DFT results

Crystal	Symmetry	System	Theory	Remark	Result
La₂Hf₂O₇ glass	-	lead at the hafnium position	hybrid DFT (HSE06)	this method failed its lab check; a learned potential made the glass	σ of ε(0/-1) − E_VBM over sites 0.39 eV; σ of ε(-1/-2) − E_VBM over sites 0.45 eV; σ of ε(0/-2) − E_VBM over sites 0.26 eV
GaO₆SbTi	P4₂nm	electrons as charge carriers	r2SCAN + spin-orbit coupling	-	largest ratio of power factor to scattering time at 300 K 5.3 ×10¹⁰ W/(m K² s); largest ratio of power factor to scattering time at 600 K 15 ×10¹⁰ W/(m K² s); largest ratio of power factor to scattering time at 900 K 27 ×10¹⁰ W/(m K² s)
Ce2OsRhAs2O2	P-4m2	189Os Mössbauer spectrum	DFT (r2SCAN)	-	osmium isomer shift δ_IS (rel. to Ir-189 source) 0.71 mm/s
NPV₂	P6₃/mmc	-	MS-PBEl	-	average volume per atom 11.0 Å³/atom
Mn5Rh	P-62m	(10-10) surface, 3.8 Å film	SevenNet-0 (machine-learned potential)	doubtful: the cells may differ in a second way, such as a distortion that only some of them made, so their differences needn't come from the stated change	γ_surf 2.57 J/m2
TlSrSeI	R3m	-	r2SCAN+rVV10	-	ΔH_f -1.49 eV per atom
ordered WP₂Te₀.₅Se₁.₅	Pm	-	hybrid DFT (HSE06)	-	calculated band gap 0.98 eV
rock-salt barium telluride	-	-	r2SCAN+rVV10	-	average on-site force constant of Ba 59 N/m; average on-site force constant of Te 55 N/m
HfS₄Sr₂	Pbam	-	r2SCAN+rVV10	-	root-mean-square displacement of strontium atoms along a at 298 K 0.089 Å; rms vibrational amplitude of Sr in the b direction at 298 K 0.117 Å; u_rms of Sr along c at 298 K 0.083 Å; root-mean-square displacement of hafnium atoms along a at 298 K 0.108 Å; rms vibrational amplitude of Hf in the b direction at 298 K 0.085 Å; u_rms of Hf along c at 298 K 0.111 Å
At₃FrRb₂	P3̄m1	-	hybrid DFT (HSE06)	-	calculated band gap 3.85 eV
Al₂BaCd₃F₂O₁₀Si₂	C2	-	DFT (r2SCAN)	-	volumetric mass density 4.87 g/cm³; energy relative to the most stable decomposition products 32 meV/atom; cohesive energy (E_coh) 5.34 eV per atom
lead cyanamide	Pnma	-	r2SCAN+rVV10	-	stiffness coefficient c44 11.0 GPa; stiffness coefficient c55 12.9 GPa; stiffness coefficient c66 13.6 GPa
La₃O₆Rh	R3̄	-	r2SCAN + spin-orbit coupling	The undoped crystal's own electrons and holes change the coefficient by 10 μV/K or more up to 10¹⁸ per cm³ at 900 K, and the second set's often at heavier doping and lower temperature too. Those values hang on the gap, and on giving electrons and holes the same relaxation time. r2SCAN usually makes a gap too narrow. HSE06 gives these bands a gap of 3.23 eV; The holes are so heavy that they may hop rather than move in bands, which the calculation assumes	undoped Seebeck coefficient at 900 K -617 μV/K
Al₂Ga	Pnma	-	DFT (r2SCAN)	-	bare intraband plasma frequency ħω_p 11.24 eV; lowest of the three principal unscreened plasma energies 11.02 eV; energy of the lowest-lying plasmon 15.03 eV; −ε_1/ε_2 at 633 nm 2.2; percentage of solar radiation absorbed by an opaque slab 8 %; visible light transmission (VLT) through a 10 nm film 7 %
B₂Ba₂ClO₆Y	P2₁/m	strontium at the yttrium position, site fraction 1/4	mBEEF	-	net μ_spin per cell 0.998 Bohr magnetons; maximum site-projected spin moment 0.086 Bohr magnetons
Ba₅FO₁₂V₃ apatite	-	fluorine-on-oxygen antisite, 12i site at (0.09, 0.35, 0.58)	r2SCAN with HSE06 band edges	further charges may be stable	(+/0) thermodynamic transition level above the valence band edge 3.84 eV; (+/0) thermodynamic transition level below the conduction band edge 1.85 eV
Ag (111) deposited on Pd (111), fit 4	-	-	r2SCAN+rVV10	-	work of separation 3.34 J/m2; closest atomic contact across the interface 2.81 Å; contact potential -0.575 eV
Al₃NiRu₂	P3̄m1	(0001) in-plane biaxial strain of +4.5%, no out-of-plane cell relaxation	DFT (PBEsol)	-	density of states N(E) averaged over approximately E_F ± 0.2 eV 0.262 states/eV per atom; strain energy E_s 70.12 meV/atom; mean in-plane stress (negative in compression) 17.68 GPa
Ag₃SbSe₃	P2₁/c	-	DFT (r2SCAN)	-	electronic band gap at the r2SCAN level without SOC 1.32 eV
KBaTaReO6	F-43m	(110) surface	DFT (r2SCAN)	-	γ_surf 1.48 J/m2
AgLi₂Sn₂	I4₁/amd	electrons as charge carriers	r2SCAN + spin-orbit coupling	The undoped crystal's own electrons and holes change the coefficient by 10 μV/K or more up to 10²¹ per cm³ at 300 K, up to 10²¹ at 600 K and up to 10²¹ at 900 K, and the second set's often at heavier doping and lower temperature too. Those values, of which some even have their sign reversed, hang on the overlap, and on giving electrons and holes the same relaxation time. r2SCAN can close a real gap	Seebeck coefficient α for a doping density of 1e+20/cm³ at 300 K 5 μV/K; Seebeck coefficient α for a doping density of 1e+21/cm³ at 300 K 5 μV/K
Ga₂PdSn	P2₁/m	-	DFT (r2SCAN)	-	absorption cross section per unit volume of a small sphere in water from 400 to 700 nm 9.6 μm²/μm³; absorption cross section per unit volume of a small sphere in water from 700 to 1350 nm 2.7 μm²/μm³
wolframite nickel tungstate	-	-	r2SCAN+U	-	phonon mean free path at 50% cumulative lattice thermal conductivity at 300 K (BTE, r2SCAN+U) 37.9 nm; 4-phonon to total scattering rate ratio τ_4ph⁻¹/τ_tot⁻¹ for heat-carrying modes (phonon BTE, r2SCAN+U, 300 K) 3.5 %; relative increase in r²SCAN+U κ_ph at T = 300 K with isotope scattering switched off 0.88 %
Si₄TaZr	Cm	-	LDA (VWN)	-	calculated band gap 0.00 eV